Simulation summary

USi3 (Pm-3m) by DFT (r2SCAN) → bulk modulus 122 GPa
Ag2GeTeS2 (Imm2), Te on Ge's site, in the growth that favours it most by r2SCAN+rVV10 with HSE06 band edges → formation energy with Fermi level in mid gap 1.41 eV